DFT results

| Crystal | Symmetry | System | Theory | Mean lattice thermal conductivity at 300 K by the Boltzmann equation in a learned potential [W/(m K)] | Lattice thermal conductivity in its best direction at 300 K by the Boltzmann equation in a learned potential [W/(m K)] | Lattice thermal conductivity in its worst direction at 300 K by the Boltzmann equation in a learned potential [W/(m K)] | Ratio of the best direction's lattice thermal conductivity to the worst's at 300 K by the Boltzmann equation in a learned potential | Mean lattice thermal conductivity with one isotope of each element at 300 K by the Boltzmann equation in a learned potential [W/(m K)] | Mean width of the phonons, as a share of their frequency, at 300 K by the Boltzmann equation in a learned potential [%] |
|---|---|---|---|---|---|---|---|---|---|
| Mg3Cd2ZnAs4 | Pbca | temperature: 300 | Boltzmann equation in PET-MAD, on a structure that the potential relaxed and DFT didn't | 0.79 | 0.84 | 0.74 | 1.14 | 0.79 | 4.68 |
| Pt2HfO6 | P-31m | temperature: 300 | Boltzmann equation in PET-MAD, on a structure that the potential relaxed and DFT didn't | 28.66 | 32.38 | 21.22 | 1.53 | 28.90 | 0.60 |